Crystal; Symmetry; System; Theory; Remark; Result
Cs2DyTmSe4; P2/m; -; r²SCAN+rVV10; -; "hole effective mass along the a axis 0.50 m_0; b-axis hole mass m_h,b 0.50 m_0; out-of-plane hole effective mass (⊥ ab) 3.9 m_0"
chalcopyrite InAlAs2; I-42d; interstitial Al; r²SCAN+rVV10 with HSE06 band edges; -; "unpaired-electron count n_unp at a net charge of +3 0.00; unpaired-electron count n_unp at a net charge of +2 1; unpaired-electron count n_unp at a net charge of +1 0.00; unpaired-electron count n_unp at a net charge of 0 1"
tetragonal ScTe4; P4/mcc, no. 124; -; r²SCAN+rVV10; -; "number of 3d electrons per scandium atom in filled states 1.8; occupied Sc 3d band centre relative to E_F -1.98 eV; number of 5s electrons per tellurium atom in filled states 1.9; occupied Te 5s band centre relative to E_F -10.96 eV; number of 5p electrons per tellurium atom in filled states 4.2; occupied Te 5p band centre relative to E_F -2.57 eV"
LuAG (LuAG); -; -; HSE06; -; volume 11 Å^3/atom
Cs2TlCd2F7; I4/mmm; -; r²SCAN; -; "V_zz(Cd) -2.41 ×10²¹ V/m²; EFG asymmetry parameter η at the Cd site 0.00"
monoclinic AlScY2O6; P2_1/c, no. 14; -; r²SCAN; -; "distance to the convex hull 31 meV atom⁻¹; cohesive energy per atom 7.02 eV per atom; volumetric mass density 5.12 g/cm^3"
tetragonal PbTiO3(100) on an orthorhombic CaZrO3(010) substrate; -; -; r²SCAN+rVV10; -; "work per unit area to separate the interface into two free surfaces 2.97 J/m2; minimum distance across the interface d_min 1.91 Å; interfacial dipole 1.58 eV"
monoclinic yttrium oxyfluoride (YOF); P2_1/c, no. 14; O interstitial (O_{i}); HSE06; further charges may be stable; "(2+/0) thermodynamic transition level above the valence band edge 0.74 eV; (2+/0) thermodynamic transition level below the conduction band edge 5.92 eV; (0/2-) thermodynamic transition level above the valence band edge 2.42 eV; (0/2-) thermodynamic transition level below the conduction band edge 4.24 eV"
monoclinic NaRb3Cs2Cl6; C2/m, no. 12; -; r²SCAN+rVV10 shifted to the HSE06 gap; -; "direct-transition absorption onset at α = 1 × 10⁴ cm⁻¹ 6.19 eV; calculated onset–gap separation (E_onset − E_gap) 0.05 eV; direct-transition absorption onset at α = 10 × 10⁴ cm⁻¹ 6.98 eV; optical absorption coefficient for vertical transitions at a wavelength of 589 nm 0.00 per μm; ideal solar cell efficiency for a 0.5 μm thick absorber with direct absorption only 0.0 %"
tetragonal OsKRb2O4; I4/mmm, no. 139; -; HSE06; -; "maximum absolute local magnetic moment on Os (atomic-sphere integration) 0.34 Bohr magnetons; maximum absolute local magnetic moment on O (atomic-sphere integration) 0.22 Bohr magnetons"
tetragonal CuMnAs(001) on a B1 MgO(100) substrate; -; -; r²SCAN+rVV10; this method failed a lab check: work of separation; work per unit area to separate the interface into two free surfaces 0.801 J/m2
tetragonal IrRh15Fe4; P4/mmm, no. 123; -; r²SCAN; -; "NN Fe–Rh separation 2.64 Å; minimum Rh–Rh interatomic distance 2.67 Å; NN Rh–Ir separation 2.68 Å"